At the r²SCANh level, triclinic MgIn7V7O28(SO4) (space group P1, no. 1) shows a volume of the conventional unit cell of 633.6 Å³ and a number of formula units Z of 1.

According to OFR2, cubic RaSnO3 (space group Pm-3m, no. 221) has a volume of the unit cell of 72.73 Å³, a number of formula units Z of 1 and a volume per atom of 14.55 Å³.

According to r²SCAN, orthorhombic Co3Al2Ge2 (space group Immm, no. 71) has a volume of the unit cell (Z = 2) of 179.2 Å³ and a volume per atom of 12.80 Å³.

At the GGA-PBEsol level, monoclinic ordered Sn1.5Si1.5Pb2 (space group Cm, no. 8) shows a volume of the conventional unit cell (20 atoms) of 633.6 Å³ and a volume per atom of 31.68 Å³.